DFT results

Q: What does r²SCAN give for monoclinic Ca3Au3Al8 (C2/m, monoclinic) (remark: metallic, and in good metals electrons carry most of the heat)?
A: The bulk-to-shear modulus ratio is 1.75, the longitudinal speed of sound is 5.00 km/s, the transverse speed of sound is 2.85 km/s, the Debye velocity is 3.16 km/s, the ΘD is 350 K and the κ_min is 0.82 W/mK.